formula  symmetry  case  method  remark  result  observed
Rb2CsP  #225  using the CsRb2As cell parameters  PBEsol+D3(BJ)  -  lowest zone-center optical phonon frequency (negative if imaginary) 63.45 cm-1  -
Ga2AuCa2  #12  -  DFT-r2SCAN  -  unscreened plasma frequency 3.26 eV; root-mean-square Fermi velocity 4.00 ×10⁵ m/s; product of electrical resistivity ρ and carrier mean free path λ 20.3 ×10⁻¹⁶ Ω m²; ωp,min 2.33 eV; ħω_p (max) 4.11 eV; figure of merit ρλ along the optimal transport axis 13.7 ×10⁻¹⁶ Ω m²  -
AuNb2Ta  #65  -  DFT-r2SCAN  -  current spin polarisation (positive for majority spin) 0.00 %; smallest unscreened plasma frequency for any polarisation direction 4.56 eV; largest principal value of the plasma frequency tensor 5.87 eV; resistivity scaling figure of merit ρ0 × λ 10.2 10⁻¹⁶ Ω m²; ρλ along the best axis 7.8 10⁻¹⁶ Ω m²; ρ × λ (worst-case axis) 15.1 10⁻¹⁶ Ω m²  -
La4Ga2O9  P21/c  holes  r2SCAN + spin-orbit coupling  The holes are so heavy that they may hop rather than move in bands, which the calculation assumes  highest power factor normalised by the relaxation time at room temperature 3.2 ×10¹⁰ W/(m K² s); highest power factor normalised by the relaxation time at 600 K 3.9 ×10¹⁰ W/(m K² s); highest power factor normalised by the relaxation time at 900 K 3.7 ×10¹⁰ W/(m K² s)  -
AgCuS2  Pmmm  -  DFT-r2SCAN  -  unscreened plasma frequency 4.38 eV; root-mean-square Fermi velocity 6.00 ×10⁵ m/s; product of electrical resistivity ρ and carrier mean free path λ 15.7 ×10⁻¹⁶ Ω m²; ωp,min 3.12 eV; ħω_p (max) 5.87 eV; figure of merit ρλ along the optimal transport axis 9.07 ×10⁻¹⁶ Ω m²  -
MgGaTe3  P21/m  -  r2SCAN+rVV10  -  magnitude of the Ga quadrupole coupling constant 15.6 MHz; position of the highest-frequency peak in the gallium NQR spectrum 7.82 MHz  -
WTeSe on PtSSe  -  -  r2SCAN+rVV10  -  interfacial binding energy (Eb) 16.09 meV/Å^2; interfacial distance 3.491 Å; interface dipole potential step -0.012 eV  -
Al5Hf2Ge  #115  -  DFT-r2SCAN  -  crystal density 6.97 g cm⁻³; E_hull (compound itself excluded from the hull) 11 meV atom⁻¹; atomisation energy per atom 4.74 eV per atom; D(EF) 0.18 per eV per atom  -
film of LaPt2(111) on gallium selenide (0001) (P63/mmc)  -  -  r2SCAN+rVV10  this method failed a lab check: work of separation  ideal work of separation (W_sep) 1.13 J/m^2  -
ScYO3  #73  O-site vacancy (VO), site (0.12, 0.11, 0.16), multiplicity 16, Wyckoff letter f  DFT-HSE06  further charges may be stable  no-phonon line energy for hole trapping by the defect in charge state +1 3.35 eV; relaxation energy E_rel (hole capture, initial charge +1) 1.09 eV; average phonon energy for hole capture in charge state +1 54 meV; Huang–Rhys factor S (lower bound, hole capture, q = +1) 20.3; classical barrier height Eb for nonradiative h⁺ capture at q = +1 1.17 eV; luminescence band maximum for radiative capture of a hole by the defect with charge +1 2.26 eV  -
PdZnAgF6  #15  at T = 300 K  DFT-r2SCAN  -  grain-interior phonon thermal conductivity parallel to a at 100 nm grain size 1.4 W/m-K; b-axis lattice thermal conductivity of a single 100 nm grain 1.6 W/m-K; intragranular κ_lat along the c axis (grain size 100 nm) 0.81 W/m-K  -
FeCu2SiS4 (110)  #31  FeS-terminated, with CuS beneath  DFT-r2SCAN  -  surface energy per unit area 0.38 J/m^2  -
Zn2AgBO4  #121  -  DFT-HSE06  -  computed bandgap 2.12 eV  -
KBe2BO3F2  #155  at T = 300 K  DFT-r2SCAN  -  median heat-carrier speed in the most thermally conductive direction 3.2 km/s; median heat-carrier lifetime in the most thermally conductive direction 1.1 ps  -
GaNi6Sb  #123  -  DFT-r2SCAN  -  nickel 3d density of states at the Fermi energy per eV per nickel atom 0.77; gallium 4s density of states at the Fermi energy per eV per gallium atom 0.003; gallium 4p density of states at the Fermi energy per eV per gallium atom 0.054; antimony 5s density of states at the Fermi energy per eV per antimony atom 0.002; antimony 5p density of states at the Fermi energy per eV per antimony atom 0.11  -
amorphous Si66Zr19La15 oxynitride with 35% N  -  -  r2SCAN+rVV10  a learned potential made the glass  average Z*(La) 4.08 e; average Z*(N) -2.46 e; average Z*(O) -2.10 e; average Z*(Si) 3.30 e; average Z*(Zr) 4.68 e  -
silver subfluoride (Ag2F)  #164  -  anisotropic Eliashberg theory in PBEsol  -  critical temperature within the anisotropic Migdal–Eliashberg formalism 0.0 K  superconducting temperature 0.066 K (hexagonal)
Ba2GdC2O6F3  #60  at T = 600 K  DFT-r2SCAN  -  frequency below which phonons contribute 50% of κL 38 cm-1; frequency below which phonons contribute 90% of κL 100 cm-1  -
alpha-Mg3Sb2  -  -  r2SCAN+rVV10  -  main component Vzz of the EFG tensor at Sb 3.16 ×10²¹ V/m²; EFG asymmetry parameter η at the Sb site 0.00; magnitude of the Sb quadrupole coupling constant 41.5 MHz; position of the highest-frequency peak in the antimony NQR spectrum 12.4 MHz  -
tantalum trialuminide contact on c-BN(001)  -  -  r2SCAN with HSE06 band edges  this method failed its lab check  n-type Schottky barrier 3.17 eV; p-type Schottky barrier 2.61 eV  -
Mn3Tl2F8  #12  -  r2SCAN+U+rVV10  -  formation energy -2.58 eV per atom  -
Sn2Al4Ac3  #12  -  DFT-r2SCAN  -  imaginary part of the interband dielectric function at 0.5 eV 13; imaginary part of the interband dielectric function at 0.75 eV 17; imaginary part of the interband dielectric function at 1 eV 26; imaginary part of the interband dielectric function at 1.25 eV 35; imaginary part of the interband dielectric function at 1.5 eV 30; imaginary part of the interband dielectric function at 2 eV 17  -
amorphous Sb–S (16 at.% Sb and 84 at.% S)  -  -  r2SCAN+rVV10  a learned potential made the glass  mass per unit volume 2.833 g cm⁻³; modulus of elasticity 13.1 GPa; bond length averaged over all bonds 2.261 Å  -
FeSbTe  P21/c  -  DFT-r2SCAN  -  net magnetic moment μ 0.00 μB/atom  -